trigonal Al<sub>3</sub>Y<sub>9</sub>SO<sub>2</sub> (#164)
functional: PBEsol
unit cell volume: 332.4 Å³
number of atoms in the cell: 15
volume per atom: 22.16 Å³

triclinic Au<sub>2</sub>CuPS<sub>4</sub> (#1)
functional: r2SCAN
unit cell volume (8 atoms): 163.6 Å³

monoclinic CdLiCl<sub>3</sub> (#12)
functional: optB88-vdW
unit cell volume: 500.7 Å³
number of atoms in the cell: 20

rhombohedral CdNa<sub>4</sub>N<sub>2</sub> (#166)
functional: r2SCAN
unit cell volume (hexagonal axes, Z = 3): 359.2 Å³
volume per atom: 17.10 Å³

tetragonal InPd<sub>7</sub> (#139)
functional: r2SCAN
unit cell volume (Z = 2): 246.7 Å³
volume per atom: 15.42 Å³

cubic PdLa<sub>3</sub>Ba (#221)
functional: PBEsol
unit cell volume (5 atoms): 194.1 Å³
volume per atom: 38.83 Å³

tetragonal CaH<sub>2</sub> (#136)
functional: r2SCAN
unit cell volume (Z = 2): 94.08 Å³

CdSb2 (P43212)
functional: r²SCAN+D3(BJ)
unit cell volume: 847.0 Å³
number of formula units Z: 8

triclinic Bi<sub>9</sub>Si<sub>6</sub>O<sub>26</sub> (#1)
functional: r2SCAN
unit cell volume (41 atoms): 582.2 Å³

monoclinic SnGeSe<sub>2</sub> (#14)
functional: r²SCAN+rVV10
unit cell volume: 407.7 Å³
number of formula units Z: 4

Ir3Rh5Sn4 (Pm)
functional: r2SCAN
unit cell volume (12 atoms): 190.0 Å³
volume per atom: 15.83 Å³

rhombohedral TmEr<sub>3</sub>K<sub>4</sub>Te<sub>8</sub> (#166)
functional: r²SCAN+rVV10
unit cell volume (hexagonal axes, 48 atoms): 1641 Å³

hexagonal Al<sub>4</sub>B<sub>4</sub>N<sub>4</sub>As<sub>3</sub>P (#187)
functional: PBE+D3(BJ)
unit cell volume: 235.9 Å³
number of formula units Z: 1
volume per atom: 14.74 Å³

orthorhombic AuYOTe (#67)
functional: PBEsol
unit cell volume: 324.2 Å³
number of formula units Z: 4

tetragonal Al<sub>4</sub>Fe<sub>5</sub>Ti (#123)
functional: r2SCAN
unit cell volume (Z = 1): 123.9 Å³

tetragonal MgNa<sub>2</sub>H<sub>4</sub> (#139)
functional: LDA
unit cell volume: 163.6 Å³
number of formula units Z: 2

orthorhombic Ni<sub>5</sub>CoLi<sub>3</sub>Ge<sub>3</sub> (#44)
functional: PBEsol
unit cell volume (24 atoms): 261.4 Å³

ZrIrSn (P-62c)
functional: SCAN
unit cell volume (Z = 6): 341.1 Å³

L10 AgAu (#123)
functional: PW91
unit cell volume (Z = 1): 35.95 Å³
volume per atom: 17.98 Å³

Ce2PbAt2 (P-3m1)
functional: r²SCAN+rVV10
unit cell volume: 205.4 Å³
number of formula units Z: 1

CuGaSnS4 (I-4)
functional: r2SCAN
unit cell volume (14 atoms): 308.0 Å³

trigonal AlGa<sub>2</sub>ScN<sub>4</sub> (#156)
functional: PBE
unit cell volume: 97.52 Å³
number of formula units Z: 1

tetragonal Mo<sub>4</sub>WV<sub>5</sub> (#123)
functional: r2SCAN
unit cell volume: 143.1 Å³
number of formula units Z: 1

rock salt PbSe
functional: PBEsol
unit cell volume (Z = 4): 226.3 Å³